First-principles data

When As2 Cu1 Fe1 O6 (space group R3) is calculated with DFT-PBEsol, the volume of the unit cell (hexagonal axes, Z = 3) is 347.9 Å³.
We ran r2SCAN+rVV10 on monoclinic SrO$_{2}$ (space group C2/c, no. 15) and found that its volume of the unit cell is 172.2 Å³ and its number of formula units Z is 4.